Within r²SCAN+rVV10, monoclinic Ba2Cu2HfSe5 (#12) is found to have an electron density of states mass of 0.63 m_e, an effective density of conduction states at 300 K of 1.2e+19 per cm³, a distance to the next conduction band of 1.39 eV, a hole mass of 0.64 m_e, a hole density of states mass of 0.70 m_e and an effective density of valence states at 300 K of 1.5e+19 per cm³. monoclinic Sr2Mg(OH)6 (#14) was studied in DFT-r2SCAN, where its theoretical band gap equals 5.31 eV.